## Cu4Ni3Pt (P2/m, monoclinic)
MACE-MPA-0 (machine-learned potential) results
incompressibility: 167 GPa

## CoH6C4O6 (P2_1/c, monoclinic)
r2SCAN+U+rVV10 results
incompressibility: 14 GPa

## Ga3O7V (R3m, rhombohedral)
DFT (r2SCAN) results
incompressibility: 153 GPa

## Cu2MoO4(SeO3) (P21/c)
r2SCAN+rVV10 results
incompressibility: 63 GPa

## AgLa2Si (P2_1/m, monoclinic)
DFT (r2SCAN) results
incompressibility: 56 GPa

## B2KO6Sb (Cc, monoclinic)
DFT (r2SCAN) results
incompressibility: 62 GPa

## Sc2SbTe (P4/mmm)
DFT-PBEsol results
incompressibility: 72 GPa

## BaCaVF6 (P-31c)
r2SCAN+U results
incompressibility: 58 GPa

## ErCo4B (P6/mmm)
DFT (r2SCAN) results
incompressibility: 172 GPa

## MgZrN2 (I41/amd)
r2SCAN+rVV10 results
incompressibility: 202 GPa

## Co5MnPt4 (C2, monoclinic)
DFT (r2SCAN) results
incompressibility: 209 GPa

## Al3Cu2PdZr3 (P-62m, hexagonal)
DFT-PBEsol results
incompressibility: 138 GPa